{"formula": "CaCu2O3", "sg": "Pmmn", "case": "Cu 2p core level, reference: copper, in space group 225", "xc": "DFT-r2SCAN", "remark": "Divalent Cu's line probably comes out about 2 eV too low, so even the shift's sign may be wrong", "initial-state component of the XPS chemical shift [eV]": -0.24}
{"formula": "monoclinic Mo2Y5O12", "sg": "C2/m", "case": "Mo(3d) photoemission peak, reference: molybdenum, in space group 229", "xc": "DFT-r2SCAN", "initial-state component of the XPS chemical shift [eV]": 1.73}